Calculated properties

| Crystal | Space group | Case | Theory | Remark | Result | experiment |
|---|---|---|---|---|---|---|
| non-crystalline (Ta2O5)0.227(SiO2)0.429(ZrO2)0.344 | - | - | r2SCAN+rVV10 | a learned potential made the glass | mass density 4.998 g/cm3; Young's modulus (Y) 77.245 GPa; average coordination number of the cations 5.057; average bond length 1.903 Å; formation energy per atom (E_form) -3.134 eV atom⁻¹ | - |
| bismuth(III) carbonate | R3m, #160 | - | r2SCAN+rVV10 | - | ρ 6.19 g/cm3; formation energy with respect to competing phases 50 meV/atom; atomization energy per atom 5.23 eV atom⁻¹ | - |
| S2SeZn3 | Imm2, #44 | - | DFT-r2SCAN | - | ρ 4.56 g/cm3; formation energy with respect to competing phases 6 meV/atom; atomization energy per atom 3.07 eV atom⁻¹ | - |
| non-crystalline Mg0.48Si0.36Sr0.16O0.99N0.25 | - | - | a learned potential | - | mass density 3.181 g/cm3; number density n 77.759 atoms/nm³; average coordination number of the cations 4.823 | - |
| amorphous In76Ge24 oxide | - | - | r2SCAN+rVV10 | a learned potential made the glass | mass density 6.344 g/cm3; Young's modulus (Y) 99.850 GPa; average coordination number of the cations 5.416; average bond length 2.088 Å; formation energy per atom (E_form) -1.786 eV atom⁻¹ | - |
| AlFe6Ge | P4/mmm, #123 | - | DFT-r2SCAN | - | ρ 7.44 g/cm3; formation energy with respect to competing phases 5 meV/atom; atomization energy per atom 4.56 eV atom⁻¹; DOS at the Fermi level 0.43 per eV per atom | - |
| AuGaHfO3 | C2/c, #15 | - | DFT-r2SCAN | - | ρ 10.17 g/cm3; formation energy with respect to competing phases 93 meV/atom; atomization energy per atom 5.94 eV atom⁻¹ | - |
| N2TiW | P-6m2, #187 | - | DFT-r2SCAN | - | ρ 10.89 g/cm3; atomization energy per atom 6.71 eV atom⁻¹; DOS at the Fermi level 0.15 per eV per atom | - |
| TaNbFe4Pt2 | P4/mmm | 2 + 2 superlattice | DFT-PBEsol | - | ρ 13.89 g/cm3; average distance from each atom to its closest neighbor 2.637 Å; lattice parameter along the a axis 3.806 Å; c-axis lattice parameter 14.64 Å; avg. distance from Ta to its 12 NNs 2.658 Å; avg. distance from Nb to its 12 NNs 2.657 Å | - |
| SiW | Pnma, #62 | - | DFT-r2SCAN | - | ρ 11.73 g/cm3; atomization energy per atom 6.44 eV atom⁻¹; DOS at the Fermi level 0.229 per eV per atom | - |
| non-crystalline SiO2–GeO2 (92 mol% SiO2, 8 mol% GeO2) | - | - | r2SCAN+rVV10 | a learned potential made the glass; the cells have voids | mass density 2.35 g/cm3 | - |
| cubic perovskite BaNbO3 | Pm-3m, #221 | - | DFT-r2SCAN | - | ρ 6.70 g/cm3; formation energy with respect to competing phases -22 meV/atom; atomization energy per atom 6.50 eV atom⁻¹ | - |
| Rb3BiSe4 | I-43m | - | DFT-HSE06 | - | ρ 4.297 g/cm3; average distance from each atom to its closest neighbor 2.915 Å; lattice parameter along the a axis 8.452 Å; ⟨dNN⟩ (Bi site, 4-fold coordination) 2.591 Å | - |
| FeNiSi4 | P4/mmm, #123 | - | DFT-r2SCAN | - | ρ 4.93 g/cm3; formation energy with respect to competing phases 29 meV/atom; atomization energy per atom 4.95 eV atom⁻¹; DOS at the Fermi level 0.34 per eV per atom | - |
| amorphous Ge9Te63Se28 | - | - | r2SCAN+rVV10 | a learned potential made the glass | mass density 5.268 g/cm3; Young's modulus (Y) 18.262 GPa; mean number of nearest neighbours 2.308; average bond length 2.655 Å; formation energy per atom (E_form) 0.043 eV atom⁻¹ | - |
| Al2CuNiPt2Ti2 | P-4m2, #115 | - | DFT-r2SCAN | - | ρ 9.74 g/cm3 | - |
| Be4HgSe5 | P21, #4 | - | r2SCAN+rVV10 | - | ρ 5.54 g/cm3; formation energy with respect to competing phases 33 meV/atom; atomization energy per atom 3.75 eV atom⁻¹ | - |
| InIrLa | P-62m, #189 | - | DFT-r2SCAN | - | ρ 10.61 g/cm3; formation energy with respect to competing phases -16 meV/atom; atomization energy per atom 5.26 eV atom⁻¹; DOS at the Fermi level 0.85 per eV per atom | - |
| non-crystalline HfO2–SiO2–ZrO2 (49 mol% HfO2, 39 mol% SiO2, 12 mol% ZrO2) | - | - | r2SCAN+rVV10 | a learned potential made the glass | mass density 5.860 g/cm3; Young's modulus (Y) 92.186 GPa; average coordination number of the cations 5.270; average bond length 1.960 Å; formation energy per atom (E_form) -3.377 eV atom⁻¹ | - |
| ordered V2Ga0.5Al0.5 | P4/mmm, #123 | - | DFT-r2SCAN | - | ρ 5.92 g/cm3 | - |
| non-crystalline ZnO–WO3–In2O3 (80.8 mol% ZnO, 15.5 mol% WO3, 3.6 mol% In2O3) | - | - | r2SCAN+rVV10 | a learned potential made the glass | mass density 6.23 g/cm3 | - |
| Ca2RuIn | C2/m | - | DFT-r2SCAN | - | ρ 4.70 g/cm3; formation energy with respect to competing phases 79 meV/atom; atomization energy per atom 3.49 eV atom⁻¹; DOS at the Fermi level 0.59 per eV per atom | - |
| BLaRh | Pbam, #55 | - | DFT-r2SCAN | - | ρ 7.82 g/cm3; formation energy with respect to competing phases 204 meV/atom; atomization energy per atom 5.73 eV atom⁻¹; DOS at the Fermi level 0.55 per eV per atom | - |
| Cd3HoPb | Cmmm, #65 | - | DFT-r2SCAN | - | ρ 9.89 g/cm3; formation energy with respect to competing phases 9 meV/atom; DOS at the Fermi level 0.35 per eV per atom | - |
| LaSi3Sn3 | R-3, #148 | - | DFT-r2SCAN | - | ρ 5.63 g/cm3; atomization energy per atom 4.25 eV atom⁻¹; DOS at the Fermi level 0.338 per eV per atom | - |
| Th5GeSe4 | Immm | - | DFT-r2SCAN | - | ρ 9.63 g/cm3; formation energy with respect to competing phases 5 meV/atom; atomization energy per atom 5.97 eV atom⁻¹; DOS at the Fermi level 0.64 per eV per atom | - |
| non-crystalline Sb19Te47Se34 (at.%) | - | - | r2SCAN+rVV10 | a learned potential made the glass | mass density 5.484 g/cm3; Young's modulus (Y) 20.386 GPa; mean number of nearest neighbours 2.400; average bond length 2.726 Å; formation energy per atom (E_form) -0.015 eV atom⁻¹ | - |
| S2SeSnTeZr | Pc, #7 | 2 + 2 superlattice | DFT-PBEsol | - | ρ 5.146 g/cm3; average distance from each atom to its closest neighbor 2.611 Å; lattice parameter along the a axis 7.596 Å; b lattice parameter 11.15 Å; c-axis lattice parameter 7.322 Å; conventional unit-cell parameter β 90.25 deg | - |
| IrS3Sc | R-3, #148 | - | DFT-r2SCAN | - | ρ 5.96 g/cm3; formation energy with respect to competing phases 105 meV/atom; atomization energy per atom 5.25 eV atom⁻¹ | - |
| Be(OH)2 | P212121 | - | DFT-r2SCAN | - | ρ 1.97 g/cm3; formation energy with respect to competing phases -8 meV/atom; atomization energy per atom 4.66 eV atom⁻¹ | density 1.91 g/cm³ (printed as specific gravity), cohesive energy 517.98 kcal/mol (single crystal, atomization enthalpy at 298.15 K) |
| non-crystalline (ZrO2)0.677(HfO2)0.146(MgO)0.135(Ta2O5)0.042 | - | - | r2SCAN+rVV10 | a learned potential made the glass | mass density 6.081 g/cm3; Young's modulus (Y) 128.516 GPa; average coordination number of the cations 6.223; average bond length 2.106 Å; formation energy per atom (E_form) -3.540 eV atom⁻¹ | - |
| HfPt | P21/m, #11 | - | DFT-r2SCAN | - | ρ 16.63 g/cm3; average distance from each atom to its closest neighbor 2.738 Å; lattice parameter along the a axis 3.383 Å; b lattice parameter 4.274 Å; c-axis lattice parameter 5.431 Å; conventional unit-cell parameter β 108.1 deg | - |